Computed values

YNiTeO6 [P-31c, no. 163] | r2SCAN meta-GGA | mass density 5.69 g/cc | ΔE vs. competing phases -16 meV/atom | E_coh 5.06 eV/atom